With LAK, we obtain for In7N2P5 (I-4m2) a unit cell volume (28 atoms) of 652.9 Å³ and a volume per atom of 23.32 Å³.

With PET-MAD-S 1.6 (machine-learned potential), we obtain for GaAl2Sb3 (I-4m2) a unit cell volume (Z = 2) of 352.1 Å³.